First-principles data

compound & symmetry & functional & reflectance at 450 nm [%] & reflectance at 550 nm [%] & reflectance at 633 nm [%] & reflectance at 650 nm [%] \\
\hline
monoclinic Sc3Au4Al2 & No. 12 & r2SCAN & 45 & 51 & 54 & 54 \\
orthorhombic MgAuIn2 & No. 63 & r2SCAN & 75 & 74 & 71 & 70 \\
tetragonal Sr2PtAgN & No. 123 & r2SCAN & 45 & 43 & 44 & 44 \\
rhombohedral La4Zn2InAl & No. 166 & r2SCAN & 61 & 61 & 58 & 58 \\
orthorhombic Ba2InSb2 & No. 36 & r²SCAN+rVV10 & 41 & 37 & 33 & 33 \\
La2InAl & Imm2 & r2SCAN & 62 & 62 & 62 & 62 \\
trigonal Mg6Rh2Au & No. 164 & r2SCAN & 56 & 54 & 53 & 54 \\
rhombohedral Ag2Au3F6 & No. 167 & r2SCAN & 19 & 16 & 13 & 12 \\